Simulation summary

MoW3ReS9Te (No. 8) | r2SCAN (remark: another spin order may be lower) | total magnetic moment: 0.86 μB/formula unit
zirconium niobium nitride (ZrNbN2) (No. 166) | r2SCAN | magnetic moment per formula unit: 0.00 μB
wurtzite CoO (P63mc) | r2SCAN+U | magnetic moment per formula unit: 0.00 μB
Cd5OS4 (No. 119) | r2SCAN+rVV10 | net moment per formula unit: 0.00 μB
Mn-Sn-Al compound Mn2SnAl (No. 123) | optB86b-vdW (remark: another spin order may be lower) | total spin moment: 4.50 μB/formula unit
Eu4Sb2O (I4/mmm) | PBEsol | magnetic moment per formula unit: 27.98 μB
tantalum oxide (Ta19O20) (No. 65) | r2SCAN | total magnetic moment: 0.00 μB per formula unit
lithium yttrium telluride (LiYTe2) (No. 166) | r2SCAN | total magnetic moment per formula unit: 0.00 μ_B
Ca3AsBr3 (No. 221) | r2SCAN+rVV10 | total spin moment per formula unit: 0.00 μB
Mn-Fe-Pt-Ni compound Mn3Fe2Pt3Ni4 (No. 6) | PBEsol (remark: not the ground state) | net moment per formula unit: 15.75 μB
scandium silicide (Sc7Si3) (No. 148) | r2SCAN (remark: the magnetic order is undecided) | magnetic moment: 1.6 μB per formula unit
Rb3FeSn2O7 (C2/c) | r2SCAN (remark: another spin order may be lower) | total magnetic moment per formula unit: 5.00 μB